Computed values

Within r2SCAN meta-GGA, BiCaO3 (P21/c) is found to have a theoretical least direct gap of 1.62 eV and a theoretical band gap with spin-orbit coupling of 0.93 eV.
Within r2SCAN meta-GGA, CN2O2Tm2 (P-3m1) is found to have an electron density of states mass of 0.70 m_e, an effective density of conduction states at 300 K of 1.5e+19 per cm³, a distance to the next conduction band of 1.24 eV, a hole mass of 2.9 m_e, a hole density of states mass of 8.1 m_e and an effective density of valence states at 300 K of 5.8e+20 per cm³.
CdP2Rb2Zn (P-6m2) was studied in r2SCAN+rVV10 shifted to the HSE06 gap, where its refractive index at long wavelengths equals 2.69, its electronic permittivity equals 7.22, its refractive index at 589 nm equals 2.95, its birefringence at long wavelengths equals 0.739 and its birefringence at 589 nm equals 0.908.
Cs2H6Mn (P63mc) was studied in r2SCAN meta-GGA, where its nearest neighbours (Mn–H) equals 1.64 Å and its nearest neighbours (Cs–H) equals 3.14 Å.
Sr2Cu(OH)6 (P21/c) was studied in r2SCAN meta-GGA, where its mean phonon frequency (Sr) equals 131 cm-1, its mean phonon frequency (Cu) equals 204 cm-1, its mean phonon frequency (O) equals 364 cm-1 and its mean phonon frequency (H) equals 1682 cm-1.
Within r2SCAN shifted to the HSE06 gap, HgO2Sr (R-3m) is found to have a refractive index at 589 nm (across c) of 1.84 and a refractive index at 589 nm (along c) of 2.20.
hafnium silicon selenide (P4/nmm) was studied in HSE06 with spin–orbit coupling, where its undoped conductivity over relaxation time (300 K) equals 270 ×10¹⁸ per Ω m s, its undoped conductivity over relaxation time (600 K) equals 260 ×10¹⁸ per Ω m s and its undoped conductivity over relaxation time (900 K) equals 260 ×10¹⁸ per Ω m s.
Al3Sc2Zn (P63/mmc) was studied in r2SCAN meta-GGA, where its formation energy equals -0.49 eV per atom.
Within r2SCAN meta-GGA, CsCeF6 (P42/m) is found to have a volume of 21.0 Å³ per atom.
Cd4SSe4Sn (R3m) was studied in HSE06 hybrid DFT, where its density of states within about 0.2 eV of the Fermi level equals 0.057 states/eV per atom.
Within r2SCAN meta-GGA, AgCuGa2Se4 (I-4) is found to have a rms displacement along one axis (Cu, 0 K) of 5.6 pm, a rms displacement along one axis (Cu, 300 K) of 14.1 pm, a rms displacement along one axis (Ga, 0 K) of 4.4 pm, a rms displacement along one axis (Ga, 300 K) of 10.4 pm, a rms displacement along one axis (Se, 0 K) of 4.3 pm and a rms displacement along one axis (Se, 300 K) of 10.5 pm.
Ir3MgSi4Y2 (P-4m2) was studied in r2SCAN meta-GGA, where its plasma frequency equals 4.32 eV, its rms Fermi velocity equals 5.44 ×10⁵ m/s, its resistivity times mean free path equals 14.9 ×10⁻¹⁶ Ω m², its lowest plasma frequency equals 2.72 eV, its highest plasma frequency equals 4.93 eV and its resistivity times mean free path along best axis equals 11.6 ×10⁻¹⁶ Ω m².
CrO12P3TiZn (R3c) was studied in r2SCAN+U, where its mean Bader charge (Zn) equals 1.48 e, its mean Bader charge (Cr) equals 2.02 e, its mean Bader charge (Ti) equals 2.48 e, its mean Bader charge (P) equals 3.91 e and its mean Bader charge (O) equals -1.47 e.
F-43m AgI(110) on I-42d ZnSnSb2(110) was studied in r2SCAN+rVV10 with HSE06 band edges (remark: not checked against measurements), where its valence offset (film less substrate) equals -1.18 eV and its conduction offset (film less substrate) equals 0.73 eV.
Within r2SCAN+rVV10, a-Hf0.59Si0.3Zr0.11O2 (remark: a learned potential made the glass) is found to have a harmonic heat capacity (500 K) of 0.412 J/(g K) and a harmonic heat capacity (600 K) of 0.430 J/(g K).
AlF6LiMg (P321) (at a temperature of 600 K) was studied in r2SCAN meta-GGA, where its median free path (heat carriers) equals 10 nm, its median speed (heat carriers) equals 3.6 km/s and its median lifetime (heat carriers) equals 2.4 ps.